Calculated properties

A (001)-oriented surface of YNi4Si in Cmmm (sites: 2) was studied in RPA, on RPBE's structures, where its E_ads^RPA(CO) equals -1.73 eV.